Simulation summary

At the LDA level, the (110) defect wurtzite HC₂N₃ surface (film 3.9 angstroms in thickness) shows a surface electron affinity of 4.07 eV.
At the r2SCAN+rVV10 level, Ca3Br5Cl (space group Cmmm) shows a mean electron mass of 0.85 electron masses.
At the r2SCAN shifted to the HSE06 gap level, K2PbMgO4 (space group P2/m) shows a refractive index at long wavelengths of 1.93, an electronic permittivity of 3.71, a refractive index at 589 nm of 1.99, a birefringence at long wavelengths of 0.151, a birefringence at 589 nm of 0.176 and a Abbe number of 17.
According to r2SCAN, Hf₄NbC₅ (space group No. 166) (remark: metallic, and in good metals electrons carry most of the heat) has a bulk over shear modulus of 1.27, a longitudinal sound speed of 6.71 km/s, a transverse sound speed of 4.16 km/s, a mean sound speed of 4.58 km/s, a Debye temperature of 593 K and a minimum lattice thermal conductivity of 1.6 W/(m K).
At the r2SCAN with HSE06 band edges level, V_{Na} in NaBaPdH₃ (space group No. 194) (at the chemical potentials of the host's decomposition phases) shows a formation energy with Fermi level at valence band top (charge +3) of 1.22 eV, a formation energy with Fermi level at valence band top (charge +2) of 1.01 eV, a formation energy with Fermi level at valence band top (charge +1) of 0.73 eV, a formation energy with Fermi level at valence band top (charge 0) of 1.34 eV and a formation energy with Fermi level at valence band top (charge -1) of 2.03 eV.
According to HSE06, Siᵢ in gamma-Y₂Si₂O₇ has a transition level above valence band (+4/+2) of 3.12 eV, a transition level below conduction band (+4/+2) of 3.61 eV, a transition level above valence band (+2/+1) of 4.00 eV, a transition level below conduction band (+2/+1) of 2.73 eV, a transition level above valence band (+1/0) of 4.38 eV and a transition level below conduction band (+1/0) of 2.34 eV.
According to r2SCAN+rVV10, Sn₂TeSe₃ (space group No. 6) has an electrons per atom (filled shells, Sn 5s) of 1.3, a band centre from the valence band top (filled shells, Sn 5s) of -7.78 eV, an electrons per atom (filled shells, Sn 5p) of 2.1, an electrons per atom (filled shells, Te 5s) of 1.8, a band centre from the valence band top (filled shells, Te 5s) of -10.62 eV and an electrons per atom (filled shells, Te 5p) of 4.2.
According to r2SCAN, KMgBO₃ (space group No. 198) (at 300 kelvin) has a cubic forces at classical thermal displacements percent of harmonic of 14, a four phonon percent of heat carrying phonons scattering of 12 and a tunnelling percent of conductivity of 16.